{"formula": "ordered Mg0.75Zn0.25Al3", "sg": "P4/mmm", "xc": "r²SCAN", "incompressibility [GPa]": 78}
{"formula": "Sr2Mg3Si4", "sg": "C2/m", "xc": "r²SCAN", "incompressibility [GPa]": 56}
{"formula": "NiWO(PO4)2", "sg": "Pnma", "xc": "r2SCAN+U", "incompressibility [GPa]": 41}
{"formula": "Ti3CrTe6", "sg": "R-3", "xc": "PET-OMat-S (machine-learned potential)", "incompressibility [GPa]": 35}
{"formula": "VInO3", "sg": "P6_3/mmc", "xc": "MACE-MPA-0 (machine-learned potential)", "incompressibility [GPa]": 157}
{"formula": "Y3Pd2Zn7", "sg": "R-3m", "xc": "r²SCAN", "incompressibility [GPa]": 91}
{"formula": "SrSnHgO2I2", "sg": "Cm", "xc": "MACE-MPA-0 (machine-learned potential)", "incompressibility [GPa]": 28}
{"formula": "BaAl2As2O7", "sg": "R32", "xc": "r²SCAN", "incompressibility [GPa]": 69}